* Ti4CoPt (space group P4/mmm): PBEsol+DMFT Sommerfeld constant 17.370 mJ/(mol K²)
* YNiAl$_2$ (space group Cmcm, #63): PBEsol+DMFT Sommerfeld constant 3.972 mJ/(mol K²)
* ZrCo5 (space group Cmmm): PBEsol+DMFT Sommerfeld constant 60.06 mJ/(mol K²)
* ZrNi$_3$B (space group Pm$\bar{3}$m, #221): PBEsol+DMFT Sommerfeld constant 12.425 mJ/(mol K²)
* Ca2Co4B4ON (space group Cmmm): PBEsol+DMFT Sommerfeld constant 21.71 mJ/(mol K²)
* TiSn$_2$NbTe$_8$ (space group P3m1, #156): PBEsol+DMFT Sommerfeld constant 20.58 mJ/(mol K²)
* PdInO$_2$ (space group R$\bar{3}$m, #166): PBEsol+DMFT Sommerfeld constant 2.224 mJ/(mol K²)
* Ni$_5$SiAs (space group P4/mmm, #123): PBEsol+DMFT Sommerfeld constant 11.424 mJ/(mol K²)
* Co$_2$PtNi$_3$ (space group R$\bar{3}$m, #166), (0001) surface plane, film thickness 6.2 Å: PBEsol+DMFT Sommerfeld constant 212.34 mJ/(mol K²)
* Ru$_2$Co$_5$, (0001)-oriented slab, ~14 Å slab cut parallel to {111} of the cubic parent structure, with Ir occupying the outermost Ru sites: PBEsol+DMFT Sommerfeld constant 69.790 mJ/(mol K²)
* TiZr$_2$Al (space group I4/mmm, #139): PBEsol+DMFT Sommerfeld constant 9.412 mJ/(mol K²)
* WRh (space group Pmma, #51): PBEsol+DMFT Sommerfeld constant 3.486 mJ/(mol K²)